cubic Pu₃BiH₃ [Pm3̄n]
functional: r2SCAN
position of the reflectivity dip: 520 nm
dip reflectivity R_dip: 28 %

SrPtZn [P4/nmm]
functional: r2SCAN
position of the reflectivity dip: 480 nm
dip reflectivity R_dip: 41 %

hexagonal TiPtAl [P6̄2c]
functional: r2SCAN
position of the reflectivity dip: 530 nm
dip reflectivity R_dip: 54 %

hexagonal CaPt₂Sn [P6₃/mmc]
functional: r2SCAN
position of the reflectivity dip: 420 nm
dip reflectivity R_dip: 39 %

tetragonal Ho₅Tl₃ [I4/mcm]
functional: r2SCAN
position of the reflectivity dip: 470 nm
dip reflectivity R_dip: 30 %

Sr3Ga8Al3 [Immm]
functional: r2SCAN
position of the reflectivity dip: 740 nm
dip reflectivity R_dip: 60 %

hexagonal PaCoAl [P6̄2m]
functional: r2SCAN
position of the reflectivity dip: 700 nm
dip reflectivity R_dip: 55 %

orthorhombic Sr₅LaAg₆ [Immm]
functional: r2SCAN
position of the reflectivity dip: 550 nm
dip reflectivity R_dip: 35 %

tetragonal Ba₂NiAsN [P4/mmm]
functional: r2SCAN
position of the reflectivity dip: 410 nm
dip reflectivity R_dip: 27 %

monoclinic La₆GeAs₅ [C2/m]
functional: r2SCAN+rVV10
position of the reflectivity dip: 480 nm
dip reflectivity R_dip: 28 %

Ca2MgZn3Ge4 [P-4m2]
functional: r2SCAN
position of the reflectivity dip: 750 nm
dip reflectivity R_dip: 42 %

LaPdAlSi2 [I-4m2]
functional: r2SCAN
position of the reflectivity dip: 570 nm
dip reflectivity R_dip: 45 %

orthorhombic SrZnIn [Pnma]
functional: r2SCAN
position of the reflectivity dip: 440 nm
dip reflectivity R_dip: 50 %

cubic Sc₂PtAu [Fm3̄m]
functional: r2SCAN
position of the reflectivity dip: 470 nm
dip reflectivity R_dip: 19 %

tetragonal Sr₂Au₃Al₄Sn [P4̄m2]
functional: r2SCAN
position of the reflectivity dip: 410 nm
dip reflectivity R_dip: 49 %

rhombohedral La₈P₃S₅ [R3̄m]
functional: r2SCAN+rVV10
position of the reflectivity dip: 670 nm
dip reflectivity R_dip: 4 %

Zr2Al [I4/mcm]
functional: r2SCAN
position of the reflectivity dip: 670 nm
dip reflectivity R_dip: 49 %

hexagonal ordered SrZnGe₀.₅Si₀.₅ [P6̄m2]
functional: r2SCAN
position of the reflectivity dip: 410 nm
dip reflectivity R_dip: 33 %

tetragonal Ag₂AuSiTe₄ [I4̄2m]
functional: r2SCAN+rVV10
position of the reflectivity dip: 490 nm
dip reflectivity R_dip: 25 %

monoclinic Mg₄In₃Ga₂ [C2/m]
functional: r2SCAN
position of the reflectivity dip: 670 nm
dip reflectivity R_dip: 72 %

tetragonal Ta₂Pt₉Al [P4/mmm]
functional: r2SCAN
position of the reflectivity dip: 700 nm
dip reflectivity R_dip: 51 %

Ag3In2SbSe6 [P-3m1]
functional: r2SCAN
position of the reflectivity dip: 600 nm
dip reflectivity R_dip: 39 %

tetragonal Sr₂La₄P₃O₂ [I4/mmm]
functional: r2SCAN+rVV10
position of the reflectivity dip: 570 nm
dip reflectivity R_dip: 22 %

orthorhombic Sr₃Sn₄ [Cmcm]
functional: r2SCAN
position of the reflectivity dip: 420 nm
dip reflectivity R_dip: 49 %